DFT results

Calculations on LaMo4B4 (space group P42/n) with DFT-r2SCAN yield a formation energy per atom of -0.3 eV/atom.

With r2SCAN+rVV10, we obtain for BaSi6 (space group Cmcm) a formation energy per atom of -0.1 eV/atom.